Computed values

r²SCAN+rVV10 predicts that Cs2HfI5Cl (I4mm, #107) has a mean Bader basin volume V_Bader of Cs of 40.0 Å3, a mean Bader basin volume V_Bader of Hf of 13.5 Å3, a mean Bader basin volume V_Bader of I of 48.9 Å3 and a mean Bader basin volume V_Bader of Cl of 36.3 Å3.

r²SCAN with HSE06 band edges predicts that Cl on O's site in TlVO(SO4)2 (P212121) (site 4a at 0.21 0.23 0.62) (remark: further charges may be stable) has a (1+/0) charge transition level above the VBM of 1.70 eV and a (1+/0) charge transition level below the CBM of 1.02 eV.

MACE-MPA-0 (machine-learned potential) gives Mg2AlBiO6 (R3, #146) a formation energy from the elements of -2.24 eV/atom.

r²SCAN gives RbGaSnF6 (P3, #143) a r2SCAN gap without SOC of 5.04 eV.

r²SCAN with HSE06 band edges gives IrGa/6H-SiC(0001) (remark: this method failed its lab check) a ΦBn of 1.34 eV and a ΦBp of 1.57 eV.

r²SCAN+rVV10 predicts that C10H24BrN2NaO5 (C2, #5) has a single-crystal elastic constant C46 of -0.5 GPa.

r²SCAN predicts that the (110) facet of EuGd2BeO5 (P2_1/c, #14) has a surface energy γ of 1.26 J m-2.

r²SCAN predicts that Zn5Al2 (P4/mbm, #127) has a first-neighbor distance r(Zn–Zn) of 2.56 Å and a shortest Zn–Al bond length of 2.66 Å.

HSE gives a native Se interstitial (Se(i)) in SbAs3Se6 (P2_1/m, #11) a (2+/0) charge transition level above the VBM of 0.56 eV, a (2+/0) charge transition level below the CBM of 0.38 eV, a (0/2-) charge transition level above the VBM of 0.83 eV and a (0/2-) charge transition level below the CBM of 0.11 eV.

r²SCAN+rVV10 gives HfS3 (hafnium trisulphide) (P2_1/m, #11) an effective electron mass in the b direction of 0.28 m0, a conduction-band effective mass at 2° from the a axis of 1.1 m0 and an electron m* at 2° relative to the a–b plane normal of 14 m0.

r²SCAN predicts that TaPt6Ag (P4/mmm) has a σ_abs/V for a small spherical nanoparticle in water at λ = 400–700 nm of 8.8 μm²/μm³ and a σ_abs/V for a small spherical nanoparticle in water at λ = 700–1350 nm of 3.4 μm²/μm³.

r²SCAN predicts that MgIr2Sn (P4/mmm, #123) has a DOS at EF of 0.50 per eV per atom.

rVV10 gives TaNbCS2 (C2/m) (remark: without LO-TO splitting) a highest optical phonon frequency at Γ of 586 1/cm.

PBEsol+DMFT predicts that NiMo3Se8 (R-3, #148) has a calculated E_gap of 0.00 eV.

HSE predicts that Sc at the Al position (ScAl) in 2H-aluminium nitride has a defect magnetic moment μ in the q = 0 state of 0 μB.

r²SCAN predicts that CaMg5Ga2 (Immm, #71) has an electron–phonon mass-enhancement parameter λ of 0.31, a relative contribution of the three lowest phonon branches to λ of 27 %, a Tc of 0.00 K, a Tc (anisotropic) of 0.00 K, a Sommerfeld constant γ including the electron-phonon factor (1 + λ) of 8.7 mJ/(K² mol of formula units) and a DOS at EF summed over both spin channels of 0.35 per eV per atom.